* AuI7Pb2 [P-1], conduction electrons: r2SCAN + spin-orbit coupling (remark: The undoped crystal's own electrons and holes change the coefficient by 10 μV/K or more up to 10¹⁹ per cm³ at 900 K, and the second set's often at heavier doping and lower temperature too. Those values hang on the gap, and on giving electrons and holes the same relaxation time. r2SCAN usually makes a gap too narrow. HSE06 gives these bands a gap of 1.29 eV) thermopower at 600 K for a doping level of 1e+18 cm⁻³ -688 uV/K, thermopower at 600 K for a doping level of 1e+19 cm⁻³ -495 uV/K, thermopower at 600 K for a doping level of 1e+20 cm⁻³ -297 uV/K, thermopower at 600 K for a doping level of 1e+21 cm⁻³ -94 uV/K
* Mg3SeS2 [P-3m1]: r2SCAN+rVV10 ρ 3.25 g cm⁻³, formation energy ΔEcp relative to the most competing phases 11 meV atom⁻¹, atomisation energy per atom 4.00 eV per atom
* Ag2AsO6V [P-1]: r2SCAN shifted to the HSE06 gap static refractive index n(0) 2.14, electronic part of the relative permittivity (εel) 4.59, index of refraction at 589 nm 2.24, birefringence in the long-wavelength limit 0.187, Δn(589 nm) 0.227, Abbe number (νd) 13
* NbIrSn [F-43m], neutral Nb vacancy, Nb-rich: r²SCAN unrelaxed defect formation energy 4.78 eV, change in net magnetisation 1 μB